{"compound": "Ag₃MgLa₂", "space_group": "#164", "method": "DFT-r2SCAN", "energy above the ground-state hull [meV/atom]": 42, "cohesive energy of the solid [eV/atom]": 3.27, "DOS at E_F [per eV per atom]": 0.76, "γ_band [mJ/(mol K²)]": 10.80, "ρ [g/cm^3]": 6.91}
{"compound": "Ti₈CaSe₁₆", "space_group": "#164", "method": "r²SCAN+rVV10", "energy above the ground-state hull [meV/atom]": 10, "cohesive energy of the solid [eV/atom]": 4.78, "DOS at E_F [per eV per atom]": 0.44, "γ_band [mJ/(mol K²)]": 25.8, "ρ [g/cm^3]": 4.87}
{"compound": "TiU₂Rb₃S₆", "space_group": "#12", "method": "r²SCAN+rVV10", "energy above the ground-state hull [meV/atom]": 31, "cohesive energy of the solid [eV/atom]": 4.85, "DOS at E_F [per eV per atom]": 0.27, "γ_band [mJ/(mol K²)]": 7.7, "ρ [g/cm^3]": 5.16, "formation energy per atom including spin-orbit coupling [eV/atom]": -1.682}
{"compound": "RhMnGe", "space_group": "#46", "method": "DFT-r2SCAN", "energy above the ground-state hull [meV/atom]": 0.0, "cohesive energy of the solid [eV/atom]": 4.71, "DOS at E_F [per eV per atom]": 0.37, "γ_band [mJ/(mol K²)]": 2.61, "ρ [g/cm^3]": 8.68}
{"compound": "MoNbGe", "space_group": "#62", "method": "DFT-r2SCAN", "energy above the ground-state hull [meV/atom]": 59, "cohesive energy of the solid [eV/atom]": 5.63, "DOS at E_F [per eV per atom]": 0.67, "γ_band [mJ/(mol K²)]": 4.74, "ρ [g/cm^3]": 8.96}
{"compound": "quadruple perovskite CeCu3Fe4O12", "space_group": "Im-3", "method": "r²SCAN+U", "energy above the ground-state hull [meV/atom]": 44, "DOS at E_F [per eV per atom]": 0.30, "γ_band [mJ/(mol K²)]": 14.4, "ρ [g/cm^3]": 6.12}
{"compound": "Ga₃Pd₂Ca", "space_group": "#191", "method": "DFT-r2SCAN", "energy above the ground-state hull [meV/atom]": 16, "cohesive energy of the solid [eV/atom]": 3.83, "DOS at E_F [per eV per atom]": 0.34, "γ_band [mJ/(mol K²)]": 4.86, "ρ [g/cm^3]": 7.17}
{"compound": "Sn₄RuSc", "space_group": "#140", "method": "DFT-r2SCAN", "energy above the ground-state hull [meV/atom]": 33, "cohesive energy of the solid [eV/atom]": 4.19, "DOS at E_F [per eV per atom]": 0.47, "γ_band [mJ/(mol K²)]": 6.66, "ρ [g/cm^3]": 7.74, "formation energy per atom including spin-orbit coupling [eV/atom]": -0.293}
{"compound": "Pt₆Ca₂BP", "space_group": "#59", "method": "DFT-r2SCAN", "energy above the ground-state hull [meV/atom]": 52, "cohesive energy of the solid [eV/atom]": 5.62, "DOS at E_F [per eV per atom]": 0.33, "γ_band [mJ/(mol K²)]": 7.7, "ρ [g/cm^3]": 12.56, "formation energy per atom including spin-orbit coupling [eV/atom]": -0.795}
{"compound": "Al₄Pd₂La₃", "space_group": "#12", "method": "DFT-r2SCAN", "energy above the ground-state hull [meV/atom]": 50, "cohesive energy of the solid [eV/atom]": 4.51, "DOS at E_F [per eV per atom]": 0.40, "γ_band [mJ/(mol K²)]": 8.46, "ρ [g/cm^3]": 5.80}
{"compound": "Sc2Ni4Pd2B", "space_group": "P4/mmm", "method": "DFT-r2SCAN", "energy above the ground-state hull [meV/atom]": 29, "cohesive energy of the solid [eV/atom]": 5.15, "DOS at E_F [per eV per atom]": 0.54, "γ_band [mJ/(mol K²)]": 11.43, "ρ [g/cm^3]": 7.87}
{"compound": "MoPt2Au", "space_group": "P4/mmm", "method": "DFT-r2SCAN", "energy above the ground-state hull [meV/atom]": 51, "cohesive energy of the solid [eV/atom]": 5.34, "DOS at E_F [per eV per atom]": 0.64, "γ_band [mJ/(mol K²)]": 6.08, "ρ [g/cm^3]": 17.95, "formation energy per atom including spin-orbit coupling [eV/atom]": -0.230}
{"compound": "Sc2Ir3Al", "space_group": "Cmmm", "method": "DFT-r2SCAN", "energy above the ground-state hull [meV/atom]": 29, "cohesive energy of the solid [eV/atom]": 6.58, "DOS at E_F [per eV per atom]": 0.08, "γ_band [mJ/(mol K²)]": 1.20, "ρ [g/cm^3]": 12.41, "formation energy per atom including spin-orbit coupling [eV/atom]": -1.051}
{"compound": "ordered LaGa₂.₅Al₀.₅", "space_group": "#38", "method": "DFT-r2SCAN", "energy above the ground-state hull [meV/atom]": 45, "cohesive energy of the solid [eV/atom]": 3.84, "DOS at E_F [per eV per atom]": 0.30, "γ_band [mJ/(mol K²)]": 2.84, "ρ [g/cm^3]": 6.24}
{"compound": "Rh₂WV", "space_group": "#123", "method": "DFT-r2SCAN", "energy above the ground-state hull [meV/atom]": 56, "cohesive energy of the solid [eV/atom]": 6.15, "DOS at E_F [per eV per atom]": 0.78, "γ_band [mJ/(mol K²)]": 7.32, "ρ [g/cm^3]": 13.05, "formation energy per atom including spin-orbit coupling [eV/atom]": -0.259}
{"compound": "AlRh₆Cr", "space_group": "#123", "method": "DFT-r2SCAN", "energy above the ground-state hull [meV/atom]": 44, "cohesive energy of the solid [eV/atom]": 5.29, "DOS at E_F [per eV per atom]": 0.81, "γ_band [mJ/(mol K²)]": 15.28, "ρ [g/cm^3]": 10.66}